DFT results

Task: estimate the HSE06+D3(BJ) result for cinnabar (HgS).
Answer: volume of the unit cell 138.0 Å³ and number of formula units Z 3

Task: estimate the hybrid DFT (HSE06) result for calcite-type GaBO3 (space group R-3c).
Answer: volume of the unit cell (hexagonal axes) 257.4 Å³ and number of atoms in the cell 30

Q: What does PET-MAD-S 1.6 (machine-learned potential) give for MoPd3 (space group I4/mmm)?
A: The volume of the unit cell is 118.7 Å³, the number of atoms in the cell is 8 and the volume per atom is 14.83 Å³.

Task: estimate the DFT (r2SCAN) result for hexagonal SrNi3Ge2 (space group P63/mmc).
Answer: volume of the unit cell 198.8 Å³, number of formula units Z 2 and volume per atom 16.57 Å³

Task: estimate the DFT-PBE result for defect chalcopyrite HgAl2Te4.
Answer: volume of the unit cell (14 atoms) 471.7 Å³

Q: What does SevenNet-0 (machine-learned potential) give for BaSrTiNbO6 (space group Pmmm)?
A: The volume of the unit cell (Z = 1) is 133.9 Å³.

Q: What does TM give for orthorhombic In3BP3Sb (space group Amm2)?
A: The volume of the unit cell (Z = 2) is 372.4 Å³.

Q: What does OFR2 give for tetragonal CaTiPt2Sn (space group I-4m2)?
A: The volume of the unit cell is 203.4 Å³ and the number of formula units Z is 2.